NbOF3 (space group No. 63); r2SCAN+rVV10 (remark: without LO-TO splitting); highest zone-center phonon 949 cm⁻¹
Rb3AgTe2 (space group No. 72); GGA-PBE; density 3.46 g/cm³; cohesive energy 2.39 eV/atom
FeCoO4 (space group No. 10), two-dimensional crystal, 1 layer; PBE+D3(BJ); cleavage energy 0.28 J/m²
AgTeS (space group No. 198); r2SCAN, from the optical spectrum; plasma energy of the free electrons 3.50 eV
Al (space group Fm-3m); r²SCAN; calculated band gap 0.00 eV; vs measured: band gap = 0 eV (a metal, no gap)
Li3SbSe4 (space group No. 215); r²SCAN; electronic permittivity by r2SCAN 3.24
Zr (space group Fm-3m); GGA-PBEsol; bulk modulus 96 GPa; vs measured: Zr (P63/mmc): bulk modulus = 94.5 GPa (adiabatic, ultrasonics)
LiLu2O3(OH) (space group No. 6); PBE0; formation energy -2.73 eV per atom